orthorhombic C2PSeSn4 (Amm2, orthorhombic) by SevenNet-0 (machine-learned potential) → unit cell volume (Z = 2) 309.3 Å³